Simulation summary

ZnBeS2 (zinc beryllium sulfide) [#122]; r2SCAN; Zn 3d PDOS per atom integrated over occupied states: 10; Zn 3d-band center vs. VBM (occupied states): -6.05 eV; S 3p PDOS per atom integrated over occupied states: 4.9; S 3p-band center vs. VBM (occupied states): -2.63 eV
LuRu2Si2 (lutetium ruthenium silicide) [#139]; r2SCAN; Lu 5d PDOS per atom integrated over occupied states: 2.0; occupied Lu 5d band centre relative to EF: -3.04 eV; Lu 4f PDOS per atom integrated over occupied states: 14; occupied Lu 4f band centre relative to EF: -4.96 eV; Ru 4d PDOS per atom integrated over occupied states: 7.6; occupied Ru 4d band centre relative to EF: -2.54 eV
CrSeTe3V2 [#8]; r2SCAN; Te 5p PDOS per atom integrated over occupied states: 4.5; occupied Te 5p band centre relative to EF: -3.04 eV; Se 4p PDOS per atom integrated over occupied states: 4.7; occupied Se 4p band centre relative to EF: -3.74 eV
Mn-Zn compound MnZn2 [#191]; r2SCAN; Mn 3d PDOS per atom integrated over occupied states: 5.7; occupied Mn 3d band centre relative to EF: -3.14 eV; Zn 3d PDOS per atom integrated over occupied states: 10; occupied Zn 3d band centre relative to EF: -7.77 eV
K6OS6Ti2 [#14]; r2SCAN+rVV10; K 3p PDOS per atom integrated over occupied states: 6.0; K 3p-band center vs. VBM (occupied states): -12.75 eV; Ti 3d PDOS per atom integrated over occupied states: 2.5; Ti 3d-band center vs. VBM (occupied states): -1.99 eV; O 2p PDOS per atom integrated over occupied states: 4.9; O 2p-band center vs. VBM (occupied states): -3.66 eV
C8H8CdN6S2 [#14]; r2SCAN+rVV10; H 1s PDOS per atom integrated over occupied states: 0.6; H 1s-band center vs. VBM (occupied states): -6.99 eV; S 3p PDOS per atom integrated over occupied states: 4.4; S 3p-band center vs. VBM (occupied states): -1.93 eV
Ca2O9PbSi3 [#2]; r2SCAN; Pb 6s PDOS per atom integrated over occupied states: 1.9; Pb 6s-band center vs. VBM (occupied states): -4.64 eV; Pb 6p PDOS per atom integrated over occupied states: 0.9; Pb 6p-band center vs. VBM (occupied states): -2.44 eV; Si 3p PDOS per atom integrated over occupied states: 0.9; Si 3p-band center vs. VBM (occupied states): -4.18 eV
Y2NbPt4Ge3 (yttrium niobium platinum germanide) [#115]; r2SCAN; Ge 4s PDOS per atom integrated over occupied states: 1.4; occupied Ge 4s band centre relative to EF: -9.64 eV; Ge 4p PDOS per atom integrated over occupied states: 3.0; occupied Ge 4p band centre relative to EF: -3.99 eV
RbCmSe2 [#166]; r2SCAN+rVV10; Rb 4p PDOS per atom integrated over occupied states: 6.0; Rb 4p-band center vs. VBM (occupied states): -10.49 eV; Cm 6d electron count per atom (filled states): 1.8; Cm 5f electron count per atom (filled states): 7.1; ε_5f − E_VBM (Cm, occupied states): -2.46 eV; Se 4p PDOS per atom integrated over occupied states: 4.8
Ba-Ca-Mg-Rh compound BaCa2MgRh [#123]; r2SCAN; Ba 5p PDOS per atom integrated over occupied states: 6.0; occupied Ba 5p band centre relative to EF: -14.60 eV; Rh 4d PDOS per atom integrated over occupied states: 9.1; occupied Rh 4d band centre relative to EF: -1.89 eV
In-Al compound In5Al [#8]; r2SCAN; In 5s PDOS per atom integrated over occupied states: 1.2; occupied In 5s band centre relative to EF: -4.80 eV; In 5p PDOS per atom integrated over occupied states: 1.8; occupied In 5p band centre relative to EF: -3.52 eV; Al 3p PDOS per atom integrated over occupied states: 1.9; occupied Al 3p band centre relative to EF: -3.64 eV
C6H4Cl3NO2S [#14]; r2SCAN+rVV10; N 2p PDOS per atom integrated over occupied states: 3.1; N 2p-band center vs. VBM (occupied states): -4.71 eV; S 3p PDOS per atom integrated over occupied states: 1.5; S 3p-band center vs. VBM (occupied states): -6.85 eV; Cl 3p PDOS per atom integrated over occupied states: 4.9; Cl 3p-band center vs. VBM (occupied states): -2.71 eV
BrO2STl [#59]; r2SCAN+rVV10; Br 4p PDOS per atom integrated over occupied states: 5.4; Br 4p-band center vs. VBM (occupied states): -1.56 eV; O 2p PDOS per atom integrated over occupied states: 4.7; O 2p-band center vs. VBM (occupied states): -4.34 eV
Ti3Fe8Al [P3m1]; r2SCAN; Ti 3d PDOS per atom integrated over occupied states: 2.9; occupied Ti 3d band centre relative to EF: -1.98 eV; Fe 3d PDOS per atom integrated over occupied states: 6.8; occupied Fe 3d band centre relative to EF: -2.53 eV; Al 3p PDOS per atom integrated over occupied states: 2.7; occupied Al 3p band centre relative to EF: -3.54 eV
CsAgZn2Cl6 (cesium silver zinc chloride) [#15]; r2SCAN+rVV10; Cl 3p PDOS per atom integrated over occupied states: 5.7; Cl 3p-band center vs. VBM (occupied states): -2.56 eV
Sr-Ni-Zn-Ga compound Sr2NiZn6Ga [#166]; r2SCAN; Ga 4p PDOS per atom integrated over occupied states: 3.7; occupied Ga 4p band centre relative to EF: -2.76 eV